Simulation summary

Formula, Symmetry, Theory, Result
tetragonal copper manganese arsenide, P4/nmm, r2SCAN+rVV10, density ρ 7.22 g/cm³; formation energy with respect to competing phases 55 meV/atom; E_coh per atom 3.80 eV atom⁻¹; DOS at the Fermi level 0.15 per eV per atom
ZrNb2O7, Pmmm, r2SCAN+rVV10, calculated minimum direct band gap 2.30 eV
NiPd3Zn12, P4/mmm, r²SCAN, closest Ni–Zn contact distance 2.59 Å; closest Zn–Zn contact distance 2.59 Å; closest Pd–Zn contact distance 2.68 Å
NiGeP3, Cc, r²SCAN, R(450 nm) 42 %; R(550 nm) 46 %; R(633 nm) 45 %; R(650 nm) 44 %